crystal; space group; case; method; remark; result
BiScTe₃; R3m, #160; interstitial Bi, optimal growth conditions for forming the defect; r2SCAN+rVV10 with HSE06 band edges; further charges may be stable; E_f(q = -1, E_F = E_VBM) 3.09 eV
NaGaO2; Pna21; interstitial Ga, in the growth that favours it most; r2SCAN with HSE06 band edges; further charges may be stable; E_f(q = +1, E_F = E_VBM) -0.42 eV
Cu₂Ga₂Se₃S; C2, #5; Cu-site vacancy, optimal growth conditions for forming the defect; r2SCAN with HSE06 band edges; -; "E_f(q = 0, E_F = E_VBM) 0.44 eV; E_f(q = -1, E_F = E_VBM) 0.48 eV"
BZO (BaZrO₃); I4/mcm, #140; K on the Ba site, optimal growth conditions for forming the defect; r2SCAN with HSE06 band edges; -; "E_f(q = +1, E_F = E_VBM) 1.16 eV; E_f(q = -1, E_F = E_VBM) 1.65 eV"